First-principles data

Within r2SCAN+rVV10, orthorhombic La1 O1 S2 Zr1 in Pnma is found to have a volumetric mass density of 5.38 g/cm3, an energy relative to the most stable decomposition products of 109 meV atom⁻¹, an E_coh of 6.52 eV per atom and a DOS(EF) of 0.33 per eV per atom.